stannite CuZn2InS4 (space group I-42m)
functional: r2SCAN + SOC
r2SCAN gap with the coupling: 1.17 eV